Computed values

Formula, Symmetry, Case, Functional, Average volume per atom [Å^3/atom]
As5 Ga2 In3, C2, +1.2% biaxial strain in the (100) plane, GGA-PBEsol, 26.2